Q: What does r²SCAN+U give for TmCuB5O10 (space group Ibam, no. 72)?
A: The magnetic moment at the copper sites with 4f moments omitted is 0.74 μ_B.